Simulation summary

crystal; space group; theory; remark; result
PrHo3S6; P2_1/m, no. 11; r2SCAN; -; "constant-volume heat capacity (Cv, 50 K) 66 J/(mol K); constant-volume heat capacity (Cv, 100 K) 145 J/(mol K); constant-volume heat capacity (Cv, 200 K) 212 J/(mol K); constant-volume heat capacity (Cv, 298 K) 231 J/(mol K); constant-volume heat capacity (Cv, 600 K) 245 J/(mol K); constant-volume heat capacity (Cv, 1000 K) 248 J/(mol K)"
Ba2ZrGeO6; Fm-3m; r2SCAN; -; "direction-averaged CLTE at room temperature 7.913 10⁻⁶/K; Grüneisen parameter at room temperature 1.645; heat capacity at room temperature under constant pressure 203.8 J/(mol K); S(298.15 K) 210.5 J/(mol K)"
MgZnTe2; Pmn21; r²SCAN+rVV10; -; "vib. entropy (50 K) 28.0 J/(mol K); vib. entropy (100 K) 65.6 J/(mol K); vib. entropy (200 K) 121.6 J/(mol K); vib. entropy (298 K) 158.4 J/(mol K); vib. entropy (600 K) 226.0 J/(mol K); vib. entropy (1000 K) 276.8 J/(mol K)"
RhPt4Cu5; P-1; r2SCAN; -; "energy above the ground-state hull 42 meV/atom; crystal binding energy relative to isolated atoms 4.88 eV atom⁻¹; total density of states (TDOS) at E_F 0.62 per eV per atom; bare electronic specific heat coefficient γ 14.6 mJ/(mol K²); ρ 14.89 g/cc; DFT+SOC formation energy -0.109 eV atom⁻¹"
AgFeO(SeO3); P21/c; PET-OMat, harmonic, at constant volume, on a structure that the potential relaxed and DFT didn't; -; lattice specific heat C_v at 298 K (harmonic phonons, ML potential) 141.4 J/(mol K)
Ca2AgIn8; P4/mmm, no. 123; r2SCAN; -; "energy above the ground-state hull 24 meV/atom; crystal binding energy relative to isolated atoms 2.70 eV atom⁻¹; total density of states (TDOS) at E_F 0.47 per eV per atom; bare electronic specific heat coefficient γ 12.1 mJ/(mol K²); ρ 6.60 g/cc"
Sr2ZnRuO6; C2/m, no. 12; r2SCAN; -; "energy above the ground-state hull 11 meV/atom; crystal binding energy relative to isolated atoms 4.91 eV atom⁻¹; total density of states (TDOS) at E_F 0.46 per eV per atom; bare electronic specific heat coefficient γ 10.9 mJ/(mol K²); ρ 5.94 g/cc"
amorphous Ta55Al45 oxide; -; r²SCAN+rVV10; a learned potential made the glass; "S_vib at room temperature 2.12 k_B per atom; E_ZPE 79.3 meV/atom"
GdPdIn; P-62m, no. 189; r2SCAN; -; "energy above the ground-state hull 0.0 meV/atom; crystal binding energy relative to isolated atoms 4.37 eV atom⁻¹; total density of states (TDOS) at E_F 0.54 per eV per atom; bare electronic specific heat coefficient γ 3.81 mJ/(mol K²); ρ 9.44 g/cc"
V6GaSb; Pm-3, no. 200; PBEsol+DMFT; -; Sommerfeld constant 46.208 mJ/(mol K²)
PdSnAs; F-43m; r2SCAN; -; "energy above the ground-state hull 150 meV/atom; crystal binding energy relative to isolated atoms 3.62 eV atom⁻¹; total density of states (TDOS) at E_F 0.58 per eV per atom; bare electronic specific heat coefficient γ 4.14 mJ/(mol K²); ρ 7.92 g/cc; DFT+SOC formation energy -0.200 eV atom⁻¹"
AuAl2-based alloy with site fractions of 1/7 Cu on the Au sublattice and 7/14 Pb on the Al sublattice; -; r2SCAN; it fails the test of stability; "relative volume of formation 9.28 %; ΔH_f -0.148 eV/atom; formation energy relative to competing phases 0.12 eV/atom"
YTiB4; Pmmm, no. 47; r2SCAN; -; "direction-averaged CLTE at room temperature 6.152 10⁻⁶/K; Grüneisen parameter at room temperature 1.369; heat capacity at room temperature under constant pressure 100.56 J/(mol K); S(298.15 K) 76.38 J/(mol K)"
Sr2Pt4AuAs3; P-4m2; r2SCAN; -; "energy above the ground-state hull 106 meV/atom; crystal binding energy relative to isolated atoms 4.58 eV atom⁻¹; total density of states (TDOS) at E_F 0.40 per eV per atom; bare electronic specific heat coefficient γ 9.4 mJ/(mol K²); ρ 11.23 g/cc; DFT+SOC formation energy -0.718 eV atom⁻¹"
non-crystalline 46.2SiO2·18.3La2O3·35.5ZrO2; -; r²SCAN+rVV10; a learned potential made the glass; "S_vib at room temperature 2.30 k_B per atom; E_ZPE 77.6 meV/atom"
Mn4InAlC2; P-6m2, no. 187; r2SCAN; -; "energy above the ground-state hull 38 meV/atom; crystal binding energy relative to isolated atoms 4.38 eV atom⁻¹; total density of states (TDOS) at E_F 0.40 per eV per atom; bare electronic specific heat coefficient γ 7.60 mJ/(mol K²); ρ 6.61 g/cc"